Simulation summary

According to r2SCAN, Cu2Ga2TeS3 (C2) has a temperature coefficient of the conduction band edge at room temperature (fixed lattice) of -0.17 meV/K, a zero-point renormalization of the conduction band minimum at fixed lattice parameters of -31 meV and a phonon-induced CBM shift at room temperature in a fixed cell of -67 meV.

At the r2SCAN level, chalcopyrite CuAlS2 shows a temperature coefficient of the conduction band edge at room temperature (fixed lattice) of -0.26 meV/K, a zero-point renormalization of the conduction band minimum at fixed lattice parameters of -54 meV and a phonon-induced CBM shift at room temperature in a fixed cell of -107 meV.